First-principles data

DFT-r2SCAN predicts that Sm2Mn3Cu9P7 [No. 174] has a net moment without 4f moments of 4.81 μB per formula unit, a magnetisation without 4f moments of 0.19 T and a spin polarisation at Fermi level percent without 4f moments of 2.

DFT-r2SCAN gives CaSn5 [No. 65] a permittivity at 633 nm (ε1) of -21 and a permittivity at 633 nm (ε2) of 20.

r2SCAN+U+rVV10 gives Fe(NH3)3F3 [P21/c] a calculated least direct gap of 2.99 eV.

r2SCAN+U predicts that Fe2ZrF8 [C2/m] has a mean field temperature of 31 K and a Curie Weiss temperature of -22 K.

r2SCAN+rVV10 gives CdIn2GeAs4 [I-42m] a net magnetic moment of 0.00 μB/atom.

DFT-PBEsol predicts that Sc2RuNi [No. 123] has a lowest optical phonon at the zone centre (negative if imaginary) of 143.3 cm⁻¹.

DFT-r2SCAN predicts that the (120) MgGa2SiN4 surface [No. 31] has a surface energy of 1.94 J/m2.

DFT-r2SCAN predicts that Ni2Pt2Cu [No. 71] has a log moment slope with log volume of 1.00 and a hydrostatic bulk modulus of 218 GPa.

DFT-r2SCAN predicts that Ti2Ga3 [No. 83] has a states at the Fermi level per eV per atom of its element (Ti 3d) of 0.98, a states at the Fermi level per eV per atom of its element (Ga 4s) of 0.025 and a states at the Fermi level per eV per atom of its element (Ga 4p) of 0.15.

DFT-r2SCAN predicts that ZnGeF6 [Fm-3m] has a bulk over shear modulus of 2.54, a longitudinal sound speed of 6.33 km/s, a transverse sound speed of 3.22 km/s, a mean sound speed of 3.60 km/s, a Debye temperature of 448 K and a minimum lattice thermal conductivity of 1.2 W/(m K).

DFT-PBEsol gives Zr2InC [No. 160] a lowest optical phonon at the zone centre (negative if imaginary) of 82.14 cm⁻¹.

DFT-r2SCAN predicts that double perovskite Ca2InTaO6 has a mean on site force constant (Ca) of 123 N/m, a mean on site force constant (In) of 280 N/m, a mean on site force constant (Ta) of 495 N/m and a mean on site force constant (O) of 194 N/m.